{"compound": "NiBaF₅", "space_group": "No. 19", "method": "r2SCAN+U and HSE06", "strongest IR peak position [1/cm]": 592, "highest infrared intensity among the vibrational modes [km/mol]": 173, "IR intensity summed over all modes [km/mol]": 1402, "highest polar LO phonon frequency [1/cm]": 656}
{"compound": "TaZrCrO₆", "space_group": "No. 102", "method": "r2SCAN+U and HSE06", "strongest IR peak position [1/cm]": 532, "highest infrared intensity among the vibrational modes [km/mol]": 2299, "IR intensity summed over all modes [km/mol]": 12959, "highest polar LO phonon frequency [1/cm]": 803}